Computed values

r²SCAN run on cubic ruthenium monoarsenide [Pm3̄m, no. 221] finished: unit-cell volume = 28.56 Å³, number of atoms in the cell = 2
GGA-PBEsol run on rhombohedral Mn₂Cr₃AlSe₈ [R3̄m, no. 166] finished: unit-cell volume (hexagonal axes, 42 atoms) = 874.2 Å³
GGA-PBEsol run on orthorhombic ZrCoSi [Pnma, no. 62] finished: unit-cell volume (12 atoms) = 172.5 Å³, volume per atom = 14.37 Å³
rev-vdW-DF2 run on rock-salt LaSb [Fm-3m] finished: unit-cell volume = 275.4 Å³, number of atoms in the cell = 8
PET-OMat-S (machine-learned potential) run on cubic YAg₂Al [Fm3̄m, no. 225] finished: unit-cell volume = 319.3 Å³, number of atoms in the cell = 16
r2SCAN+rVV10 run on tetragonal K₂MoBr₅ [P4/mmm, no. 123] finished: unit-cell volume = 274.6 Å³, number of atoms in the cell = 8, volume per atom = 34.32 Å³
r²SCAN run on orthorhombic ZrGe₂O₆ [C222, no. 21] finished: unit-cell volume = 348.7 Å³, number of atoms in the cell = 18, volume per atom = 19.37 Å³
GGA-PBEsol run on orthorhombic Cu2GeSe3 [Imm2] finished: unit-cell volume (12 atoms) = 255.6 Å³, volume per atom = 21.30 Å³
PET-MAD-S 1.6 (machine-learned potential) run on monoclinic Ca₄Cl₅F₃ [Pm, no. 6] finished: unit-cell volume (12 atoms) = 235.1 Å³
GGA-PBEsol run on NaCl-type lanthanum monoarsenide finished: unit-cell volume (8 atoms) = 228.2 Å³
GGA-PBEsol run on Nb6WSi [Pm-3] finished: unit-cell volume (Z = 1) = 134.0 Å³
r²SCAN run on orthorhombic Zr₄TlC₂ [Cmcm, no. 63] finished: unit-cell volume = 489.7 Å³, number of atoms in the cell = 28
r²SCAN run on tetragonal Sc₂O [I4₁/amd, no. 141] finished: unit-cell volume = 187.6 Å³, number of atoms in the cell = 12
r2SCAN+rVV10 run on hexagonal strontium disilicide [P6₃mc, no. 186] finished: unit-cell volume (12 atoms) = 309.7 Å³, volume per atom = 25.81 Å³
GGA-PBEsol run on PdNiGeSi [Pmm2] finished: unit-cell volume = 53.80 Å³, number of formula units Z = 1
GGA-PBEsol run on anti-Ruddlesden-Popper Ca4Sb2O [I4/mmm] finished: unit-cell volume = 347.2 Å³, number of formula units Z = 2, volume per atom = 24.80 Å³